{"compound": "1T-Gd2CCl2", "system": "at a temperature of 600 K", "method": "r²SCAN+rVV10", "κ-weighted median phonon group velocity for transport along the most conductive direction [km/s]": 2.0, "τ_median of heat carriers along the axis of largest κ [ps]": 5.5}
{"compound": "hexagonal Hf3Au4Si2", "space_group": "P-62m, No. 189", "method": "r²SCAN", "σ_abs/V for a small spherical nanoparticle in water at λ = 400–700 nm [μm²/μm³]": 10, "σ_abs/V for a small spherical nanoparticle in water at λ = 700–1350 nm [μm²/μm³]": 4.3}
{"compound": "NH4CoPO4·H2O", "space_group": "Pmn21", "method": "r²SCAN+U+rVV10", "E_form [eV atom⁻¹]": -1.34}
{"compound": "Rh2HfGa", "space_group": "Fm-3m", "method": "r²SCAN", "CIE L*": 72, "redness (a*)": 5, "b*": 4, "C*ab": 7}
{"compound": "tetragonal RaTe3", "space_group": "P-42_1m, No. 113", "method": "r²SCAN", "remark": "doubtful", "reciprocal of the direction-averaged inverse hole effective mass [m0]": 0.980}
{"compound": "monoclinic Ge3TeSe2", "space_group": "P2_1/m, No. 11", "method": "HSE06+SOC", "intrinsic carrier density at room temperature [cm⁻³]": 3.7e+15, "intrinsic carrier density at 600 K [cm⁻³]": 6.6e+17, "intrinsic carrier density at 900 K [cm⁻³]": 5e+18}
{"compound": "tetragonal Cr2RhPt9", "space_group": "P4/mmm, No. 123", "method": "r²SCAN", "cell volume per atom [Å3/atom]": 14.9}
{"compound": "zinc-blende GaP", "space_group": "F-43m", "method": "r²SCAN with the gap of HSE06, with independent particles", "max. principal optical refractive index extrapolated to zero photon energy": 2.96, "effective single-oscillator energy [eV]": 5.3}